Calculated properties

| Formula | Space group | Functional | Result |
|---|---|---|---|
| cobalt vanadium oxide (CoV3O8) | P1, triclinic | r2SCAN+U | per-atom electron population of the occupied Co(3d) states 7.1; cobalt 3d band centre (filled states only, valence band top at zero) -2.63 eV; per-atom electron population of the occupied V(3d) states 2.9; vanadium 3d band centre (filled states only, valence band top at zero) -4.25 eV; per-atom electron population of the occupied O(2p) states 4.8; oxygen 2p band centre (filled states only, valence band top at zero) -3.74 eV |
| magnesium copper oxide (Mg3CuO4) | Pm-3m, cubic | DFT (PBEsol) | mean atomic volume 9.2 Å^3/atom |